Calculated properties

We ran r2SCAN on Ac2BiIrO8 (P-1) and found that its average spin moment per Ir atom including induced moments is 2 Bohr magnetons.
When Cs₂ReClF₅ (I4mm, no. 107) is calculated with r2SCAN, the average spin moment per Re atom including induced moments is 3 Bohr magnetons.
We ran r2SCAN on 4H-BaRhO3 (P63/mmc) and found that its average spin moment per Rh atom including induced moments is 0.99 Bohr magnetons.
We ran r2SCAN+rVV10 on C₁₆H₂₄Mn₂N₂O₁₀ (P-1, no. 2) and found that its average spin moment per Mn atom including induced moments is 5 Bohr magnetons.
When PrFe2Si2 (I4/mmm) is calculated with r2SCAN, the average spin moment per Fe atom including induced moments is 2.55 Bohr magnetons.
We ran r2SCAN+U+rVV10 on KTlMnBr4 (P21/m) and found that its average spin moment per Mn atom including induced moments is 5 Bohr magnetons.
When Bi₂MnF₁₂ (P1, no. 1) is calculated with r2SCAN+U, the average spin moment per Mn atom including induced moments is 3 Bohr magnetons.
We ran r2SCAN+U on Mn(SO₂)₂(AsF₆)₂ (Fdd2, no. 43) and found that its average spin moment per Mn atom including induced moments is 5 Bohr magnetons.
When TaCrAl (Imma) is calculated with r2SCAN (remark: With all its spins parallel, the crystal lies 161 meV per spin above this order in r2SCAN, which is far less than in the model. So its spins don't follow the model, and none of these values can be relied on), the average spin moment per Cr atom including induced moments is 2 Bohr magnetons.
When LiVO₂ (C2/m, no. 12) is calculated with r2SCAN, the average spin moment per V atom including induced moments is 1.84 Bohr magnetons.
When PdAsO₄·H₂O (C2/c, no. 15) is calculated with r2SCAN, the average spin moment per Pd atom including induced moments is 1 Bohr magnetons.
When Ba₂CoRuO₆ (I4/mmm, no. 139) is calculated with r2SCAN, the average spin moment per Co atom including induced moments is 3.61 Bohr magnetons and the average spin moment per Ru atom including induced moments is 2.53 Bohr magnetons.
When CrTiVS4 (Cm) is calculated with r2SCAN, the average spin moment per Cr atom including induced moments is 2.77 Bohr magnetons, the average spin moment per Ti atom including induced moments is 0.64 Bohr magnetons and the average spin moment per V atom including induced moments is 2.48 Bohr magnetons.
When CuScTeO6 (P42nm) is calculated with r2SCAN, the average spin moment per Cu atom including induced moments is 1.91 Bohr magnetons.
We ran r2SCAN on VIrPt₂ (Ama2, no. 40) and found that its average spin moment per V atom including induced moments is 0.54 Bohr magnetons.
When Dy₃NiGaS₇ (P6₃, no. 173) is calculated with r2SCAN, the average spin moment per Ni atom including induced moments is 1.91 Bohr magnetons.